DFT results

formula; symmetry; theory; remark; result
D022 TaAl3; I4/mmm; PET-OMat-S (machine-learned potential); -; "cell volume V 128.0 Å³; number of formula units Z 2"
Ag2CdSiTe2Se2; Fmm2; r²SCAN+rVV10; -; cell volume (32 atoms) 899.5 Å³
ytterbium silver mercury germanide (Yb3Ag2HgGe3); No. 38; PBEsol; -; unit cell volume (18 atoms) 367.0 Å³
Ba2Lu2CuAgS6; No. 38; PBEsol; -; volume of the unit cell (24 atoms) 534.5 Å³
ZrSeCl2; No. 62; r2SCAN; -; "cell volume 468.8 Å³; number of formula units Z 4"
Rb2KTlI4; P2/m; r²SCAN+SOC; -; "volume of the unit cell (Z = 1) 378.2 Å³; volume per atom 47.28 Å³"
NaLa2TlS4; P2/m; r2SCAN; -; unit cell volume (8 atoms) 222.7 Å³
WMo2VTe8; Pm; PBE+D3(BJ); -; "cell volume 286.3 Å³; number of atoms in the cell 12; volume per atom 23.86 Å³"
lanthanum chromium germanide (LaCrGe3); No. 194; WC; -; cell volume (10 atoms) 185.1 Å³
sodium barium phosphide (NaBaP); No. 216; BLYP; -; "unit cell volume 416.9 Å³; number of atoms in the cell 12; volume per atom 34.74 Å³"
silica; No. 40; BKS (force field); doubtful; unit cell volume (Z = 8) 406.3 Å³
Sc2Ti2Ni7Pd5; I-42m; r2SCAN; -; "unit cell volume 427.7 Å³; number of atoms in the cell 32"
MgSnO3; C2/m; rigid-ion Morse (force field); -; "unit cell volume (20 atoms) 239.3 Å³; volume per atom 11.97 Å³"
lithium niobate-type magnesium titanate; -; PBEsol; -; "conventional cell volume (hexagonal axes) 304.8 Å³; number of atoms in the cell 30"
Ga2AlN2P; No. 156; MACE-MPA-0 (machine-learned potential); -; "volume of the unit cell 166.8 Å³; number of atoms in the cell 12; volume per atom 13.90 Å³"
BaPtS6; P-1; PBEsol; -; "unit cell volume 227.5 Å³; number of atoms in the cell 8"
ZnHgSeTe; P3m1; BEEF-vdW; -; "unit-cell volume 370.8 Å³; number of formula units Z 3"
intermetallic Ca3Ir; No. 136; r2SCAN; -; volume of the unit cell (16 atoms) 473.8 Å³
Al2SeSTe; No. 9; WC; -; "volume of the conventional unit cell 526.5 Å³; number of atoms in the cell 20"
intermetallic Mn3CoPt12; No. 123; r2SCAN; -; unit-cell volume (Z = 1) 237.4 Å³
Mg2RhAu4; I4/mmm; r2SCAN; -; "cell volume V 252.3 Å³; number of formula units Z 2"
barium yttrium molybdenum oxide (Ba3Y2MoO9); No. 71; r2SCAN; -; unit cell volume (Z = 4) 930.6 Å³
intermetallic BaZnAl; No. 63; r²SCAN+rVV10; -; cell volume V (12 atoms) 368.4 Å³
Au2ZnGeS4; No. 121; MACE-MPA-0 (machine-learned potential); -; unit cell volume (16 atoms) 348.8 Å³